Computed values

At the r2SCAN level, intermetallic Zr2Ti2Au [Cmmm, no. 65] shows a volume of the conventional unit cell of 390.8 Å³, a number of formula units Z of 4 and a volume per atom of 19.54 Å³.
According to r²SCAN+SOC, Nb4Co3Ir [I4/mmm] has a volume of the conventional unit cell (Z = 2) of 231.3 Å³.
At the r²SCAN+U level, Mn2Al3Si3O11(OH)3 [P21/m] shows a volume of the conventional unit cell of 455.5 Å³ and a number of atoms in the cell of 50.
According to HSE06, ordered CaAl0.75Ga0.25AsO [P1, no. 1] has a volume of the conventional unit cell of 311.8 Å³ and a number of atoms in the cell of 16.
At the PBE level, NaLiTa2O6 [Cmmm] shows a volume of the conventional unit cell (20 atoms) of 238.0 Å³ and a volume per atom of 11.90 Å³.
According to r2SCAN, scandium indium gallium nitride (Sc4InGaN2) [P-6m2, no. 187] has a volume of the conventional unit cell of 131.5 Å³ and a number of formula units Z of 1.
According to HSE06, ordered YSc0.5In0.5N2 [Cmmm, no. 65] has a volume of the conventional unit cell of 212.7 Å³ and a number of atoms in the cell of 16.
According to r2SCAN, thorium osmium silicide (ThOsSi3) [I4mm, no. 107] has a volume of the conventional unit cell of 179.0 Å³, a number of formula units Z of 2 and a volume per atom of 17.90 Å³.
At the HSE06+D3(BJ) level, La2ScSbTe6 [Cm, no. 8] shows a volume of the conventional unit cell (20 atoms) of 665.7 Å³ and a volume per atom of 33.28 Å³.
At the r2SCAN level, barium copper arsenide (BaCu4As2) [R-3m, no. 166] shows a volume of the conventional unit cell (hexagonal axes, 21 atoms) of 375.5 Å³ and a volume per atom of 17.88 Å³.
At the r²SCAN+rVV10 level, actinium indium plutonium telluride (AcIn2PuTe4) [P2/m, no. 10] shows a volume of the conventional unit cell of 294.3 Å³, a number of atoms in the cell of 8 and a volume per atom of 36.79 Å³.
At the MACE-MPA-0 (machine-learned potential) level, titanium vanadium oxide (Ti3VO8) [P2/m, no. 10] shows a volume of the conventional unit cell (Z = 1) of 127.5 Å³ and a volume per atom of 10.63 Å³.
At the r²SCANh level, AgHg2BSe4 [Pmn21] shows a volume of the conventional unit cell of 382.9 Å³, a number of atoms in the cell of 16 and a volume per atom of 23.93 Å³.
According to r2SCAN, gold zirconium sulfide (AuZr4S8) [F-43m, no. 216] has a volume of the conventional unit cell (52 atoms) of 1189 Å³ and a volume per atom of 22.87 Å³.
At the HSE06 level, barium magnesium oxide (Ba2MgO3) [C2/c, no. 15] shows a volume of the conventional unit cell of 846.8 Å³, a number of formula units Z of 8 and a volume per atom of 17.64 Å³.
According to r2SCAN, zinc-blende InN has a volume of the conventional unit cell of 125.3 Å³, a number of atoms in the cell of 8 and a volume per atom of 15.66 Å³.
According to r2SCAN, intermetallic Cd3Al5 [P2/m, no. 10] has a volume of the conventional unit cell (8 atoms) of 150.7 Å³.
According to PBE+D3(BJ), wurtzite CuCl [P63mc] has a volume of the conventional unit cell (4 atoms) of 76.74 Å³ and a volume per atom of 19.19 Å³.
According to PBEsol, ordered Rb0.5Na0.5TaO3 [Amm2, no. 38] has a volume of the conventional unit cell of 253.6 Å³ and a number of atoms in the cell of 20.
According to r2SCAN, thorium molybdenum silicide (ThMoSi2) [Cmcm, no. 63] has a volume of the conventional unit cell (16 atoms) of 306.7 Å³ and a volume per atom of 19.17 Å³.
According to r²SCAN+rVV10, cesium mercury chloride (Cs2HgCl4) [I4/mmm, no. 139] has a volume of the conventional unit cell of 475.4 Å³, a number of formula units Z of 2 and a volume per atom of 33.96 Å³.
At the rigid-ion Morse (force field) level, titanium tin oxide (TiSnO4) [P63mc, no. 186] shows a volume of the conventional unit cell of 312.1 Å³ and a number of atoms in the cell of 12.
According to HSEsol, NaZrNTe [P4/nmm] has a volume of the conventional unit cell of 183.2 Å³ and a number of formula units Z of 2.
According to r²SCAN+rVV10, Zr2Se5 [Pmmn] has a volume of the conventional unit cell of 357.0 Å³, a number of atoms in the cell of 14 and a volume per atom of 25.50 Å³.